Calculated properties

Ti2Pt3 (space group Cmcm) by DFT-HSE06 → calculated band gap 0.00 eV
CdSe (space group P4$_2$/mnm) by DFT-HSE06 → calculated band gap 1.65 eV; vs experimental value: CdSe (wurtzite, P63mc): band gap 1.73 eV (at Γ)